AuZrP2 (P4/nmm) was studied in AM05, where its cell volume V (Z = 2) equals 131.4 Å³ and its volume per atom equals 16.43 Å³.
Within PBE+U, CoF6MgNa2 (P4/mmm) is found to have a cell volume V of 127.3 Å³, a number of atoms in the cell of 10 and a volume per atom of 12.73 Å³.
Within MACE-MPA-0 (machine-learned potential), SrSnO3 (P4/mbm) is found to have a cell volume V of 137.2 Å³ and a number of atoms in the cell of 10.
Within DFT (PBEsol), rutile GeO2 is found to have a cell volume V of 56.55 Å³ and a number of atoms in the cell of 6.
Ba2Au4GaGe3 (P-4m2) was studied in DFT (r2SCAN), where its cell volume V (10 atoms) equals 226.9 Å³.
F6GaTl (R-3) was studied in PET-OMAD-S+D3(BJ) (machine-learned potential), where its cell volume V (hexagonal axes, 24 atoms) equals 316.3 Å³.
Sn3Si3N8 (Cc) was studied in hybrid DFT (HSE06), where its cell volume V equals 743.8 Å³, its number of formula units Z equals 4 and its volume per atom equals 13.28 Å³.
Within MS-PBEl, MoTa5 (P-3m1) is found to have a cell volume V of 104.0 Å³, a number of formula units Z of 1 and a volume per atom of 17.33 Å³.
Within PET-OMat-S (machine-learned potential), AlFe2Ti (P4/mmm) is found to have a cell volume V of 49.70 Å³ and a number of formula units Z of 1.
Li2LaBiSe4 (P2/m) was studied in DFT (LDA), where its cell volume V (8 atoms) equals 187.1 Å³ and its volume per atom equals 23.39 Å³.
NaAuBaSe2 (P2/c) was studied in DFT (PBEsol), where its cell volume V equals 290.1 Å³ and its number of formula units Z equals 2.
Within PET-OMAD-S (machine-learned potential), ordered Sc0.75In0.25N (Pm-3m) is found to have a cell volume V of 92.24 Å³ and a number of atoms in the cell of 8.
Al3CaCu (I4mm) was studied in DFT (r2SCAN), where its cell volume V (Z = 2) equals 189.2 Å³ and its volume per atom equals 18.92 Å³.
Cs4SrSn3Se9 (R3) was studied in DFT (PBE), where its cell volume V (hexagonal axes) equals 1919 Å³ and its number of formula units Z equals 3.
InPSi (R3m) was studied in SCAN, where its cell volume V (hexagonal axes) equals 422.4 Å³ and its number of formula units Z equals 6.
AlTi3Zr2 (R-3m) was studied in BEEF-vdW, where its cell volume V (hexagonal axes, Z = 3) equals 343.9 Å³ and its volume per atom equals 19.10 Å³.